DFT results

hexagonal V$_3$Zn$_3$Al (P6$_3$/m), (0001)-oriented surface, 8.7-Å-thick slab by PET-OMAD-S (machine-learned potential) => γ$_{surf}$ 1.70 J/m²
orthorhombic Sn$_2$TcO$_6$ (Pbcn), (010)-oriented surface by r²SCAN => γ$_{surf}$ 1.56 J/m²
SrMg2Ga2N4 (Cm), (40-1) surface by r²SCAN => γ$_{surf}$ 1.20 J/m²
Pt2Pd7 (P-62m), (10-10) surface, 19.7 Å film by r²SCAN+SOC (remark: doubtful: it includes the strain energy of another functional's geometry) => γ$_{surf}$ 1.61 J/m²
orthorhombic Ni$_3$Si$_2$ (Pmmn), (011)-oriented surface, nonmagnetic calculation by r²SCAN => γ$_{surf}$ 1.79 J/m²
cubic Cs$_2$MoI$_6$ (Fm$\bar{3}$m), (331)-oriented surface by r²SCAN+rVV10 => γ$_{surf}$ 0.18 J/m²
Pb2O3 (R-3), (0001) surface, ending in Pb over 3 O by r²SCAN => γ$_{surf}$ 0.06 J/m²
monoclinic Sc$_2$AlN$_3$ (P2$_1$/m), (100)-oriented surface, 16.0-Å-thick slab by PET-MAD-S 1.6 (machine-learned potential) => γ$_{surf}$ 3.83 J/m²
C1b MnCoSb, (331)-oriented surface by r²SCAN => γ$_{surf}$ 1.44 J/m²
ScCo3C (Pm-3m), (100) surface by r²SCAN => γ$_{surf}$ 2.23 J/m²
Hg4SiSe6 (C222), (010) surface by r²SCAN+rVV10 => γ$_{surf}$ 0.25 J/m²
hexagonal NiRu$_3$ (P6$_3$/mmc), (10$\bar{1}$0)-oriented surface, nonmagnetic calculation by r²SCAN => γ$_{surf}$ 2.81 J/m²
tetragonal Ba$_2$PdAl$_2$Si$_3$S$_{12}$ (I4/mcm), (100)-oriented surface by r²SCAN => γ$_{surf}$ 0.20 J/m²
B2 LuIr, (221)-oriented surface by r²SCAN => γ$_{surf}$ 2.01 J/m²
orthorhombic Ni$_3$P (Cmcm), (001)-oriented surface, top layer half a layer of NiP, then Ni by r²SCAN => γ$_{surf}$ 2.21 J/m²
tetragonal Fr$_2$TaOCl$_5$ (I4mm), (100)-oriented surface, 10.6-Å-thick slab by r²SCAN+D3(BJ)-ATM (remark: doubtful: it includes the strain energy of another functional's geometry) => γ$_{surf}$ 0.15 J/m²
RbLaSe2 (R-3m), (10-14) surface by r²SCAN+rVV10 => γ$_{surf}$ 0.44 J/m²
orthorhombic YVFe$_{11}$ (Imm2), (001)-oriented surface by r²SCAN => γ$_{surf}$ 2.24 J/m²
rhombohedral CoMnSnF$_6$ (R3), (01$\bar{1}$5)-oriented surface by r²SCAN (remark: perhaps lowered by a distortion) => γ$_{surf}$ 0.35 J/m²
rhombohedral SrMg$_2$Pt (R3m), (11$\bar{2}$0)-oriented surface, 13.8-Å-thick slab by GGA-PBEsol => γ$_{surf}$ 0.77 J/m²
cubic BaBiO$_3$ (Pm$\bar{3}$m), (310)-oriented surface by GGA-PBEsol (remark: perhaps lowered by a distortion) => γ$_{surf}$ 0.52 J/m²
half-Heusler TiNiSn, (100)-oriented surface, nonmagnetic calculation by r²SCAN => γ$_{surf}$ 2.04 J/m²
L10 NiPd, (110)-oriented surface by GGA-PBEsol => γ$_{surf}$ 2.11 J/m²
wurtzite-derived MgGeN$_2$, (100)-oriented surface by r²SCAN+rVV10 => γ$_{surf}$ 2.02 J/m²
La5O2NS4 (C2/m), (201) surface, ending in S over O by r²SCAN => γ$_{surf}$ 0.77 J/m²
orthorhombic ZrOS (Pnma), (001)-oriented surface by r²SCAN => γ$_{surf}$ 0.43 J/m²
tetragonal Sr$_4$MgZn (P4/mmm), (100)-oriented surface, top layer half a layer of Sr$_2$Mg, then Sr$_2$Zn by r²SCAN => γ$_{surf}$ 0.58 J/m²
cubic Y$_8$CoPd$_7$Sb$_8$ (F$\bar{4}$3m), (100)-oriented surface, nonmagnetic calculation by r²SCAN+rVV10 => γ$_{surf}$ 1.30 J/m²
orthorhombic Sr$_2$Ni$_8$P (Amm2), (031)-oriented surface by r²SCAN => γ$_{surf}$ 1.40 J/m²
monoclinic SbSe$_2$ (C2/m), (11$\bar{2}$)-oriented surface, top layer SbSe$_2$, then SbSe$_2$ by r²SCAN+rVV10 => γ$_{surf}$ 0.31 J/m²
triclinic SnP$_2$O$_7$ (P$\bar{1}$), (100)-oriented surface, top layer 2 O, then O by r²SCAN => γ$_{surf}$ 1.09 J/m²
tetragonal Na$_2$HgGeTe$_4$ (I$\bar{4}$2m), (110)-oriented surface by r²SCAN => γ$_{surf}$ 0.17 J/m²